DFT results

* ZrPd₆Ga (Amm2): r2SCAN longest Pd bond length in the first coordination shell 2.925 angstrom
* NiPd₂CuSn₄ (C2/m), +1.2% axial strain in the [001] direction: r2SCAN longest Pd bond length in the first coordination shell 2.754 angstrom, mean strain normal to the load axis -0.469 %
* PdGeS₄ (P2/m), under 4 GPa pressure: r2SCAN+rVV10 longest Pd bond length in the first coordination shell 2.368 angstrom, ΔV/V_0 -8.561 %